With r2SCAN, we obtain for orthorhombic Pd4 Sn1 Y1 (Pbam) a DOS(EF) (with SOC) of 0.48 per eV per atom. Calculations on monoclinic Ba3 Mg2 O14 Si4 Sr1 (Cm) (at 600 K) with r2SCAN yield a frequency at 50% cumulative lattice thermal conductivity of 54 1/cm and a frequency at 90% cumulative lattice thermal conductivity of 486 1/cm.